We ran HSE06 on Y₈C₃N₁₂ (#162) and found that its magnetic moment is 0.00 μB per formula unit.
When X1-thulium oxyorthosilicate is calculated with r2SCAN (remark: 4f moments left out), the magnetic moment is 0.00 μB per formula unit.
When MoUB₄ (#65) is calculated with PBEsol+SOC (remark: doubtful), the magnetic moment is 0.21 μB per formula unit.
When Hf6N (R-3) is calculated with r2SCAN, the magnetic moment is 0.00 μB per formula unit.
When CoZr₂ (#140) is calculated with PBE0 (remark: in its own antiferromagnetic order), the magnetic moment is 0.00 μB per formula unit.
When Pt3C (R-3m) is calculated with r2SCAN, the magnetic moment is 0.00 μB per formula unit.
We ran r2SCAN+U on Fe₂LaSr₂O₇ (#139) (remark: the magnetic order is undecided) and found that its magnetic moment is 9.0 μB per formula unit.
When Co₄EuSb₃ (#123) is calculated with MS-PBEl (remark: another spin order may be lower), the magnetic moment is 11.58 μB per formula unit.
We ran PBE on CdKSb (#62) and found that its magnetic moment is 0.00 μB per formula unit.
We ran r2SCAN on CuPt₈ (#139) and found that its magnetic moment is 0.00 μB per formula unit.
When ScAuZn (Cmcm) is calculated with r2SCAN, the magnetic moment is 0.00 μB per formula unit.
We ran r2SCAN on Re₂TaTi (#156) and found that its magnetic moment is 0.00 μB per formula unit.
We ran HSE06 on NaP₂N₃F₂ (#143) and found that its magnetic moment is 0.00 μB per formula unit.
We ran r2SCAN on IrSr₂TlO₆ (#2) and found that its magnetic moment is 0.00 μB per formula unit.
We ran r2SCAN+U+rVV10 on Mn₂Rb₃F₉ (#166) (remark: the magnetic order is undecided) and found that its magnetic moment is 8.00 μB per formula unit.
When Y₄O₅ (#24) is calculated with r2SCAN+rVV10, the magnetic moment is 0.00 μB per formula unit.
We ran r2SCAN+rVV10 on SnGe₄Si₃ (#186) and found that its magnetic moment is 0.00 μB per formula unit.
When EuIrGe3 (I4mm) is calculated with revPBE+D3 (remark: in its own antiferromagnetic order), the magnetic moment is 0.00 μB per formula unit.
When ReNaSiO₆ (#14) is calculated with r2SCAN, the magnetic moment is 0.00 μB per formula unit.
We ran PBE on Mn₃NaO₆ (#12) and found that its magnetic moment is 10.0 μB per formula unit.
When Sn₂InFe₃ (#65) is calculated with r2SCAN+rVV10 (remark: not the ground state), the magnetic moment is 6.65 μB per formula unit.
When AgCo₂MnN (#123) is calculated with LDA (remark: another spin order may be lower), the magnetic moment is 3.75 μB per formula unit.
We ran r2SCAN on LiCuCoF6 (P42nm) and found that its magnetic moment is 0.00 μB per formula unit.
We ran r2SCAN+U on UMgCsBr₆ (#163) and found that its magnetic moment is 3.00 μB per formula unit.